Simulation summary

compound  functional  RPBE adsorption energy of H [eV]
pyrite-type CoPS(100) surface  RPBE  -0.38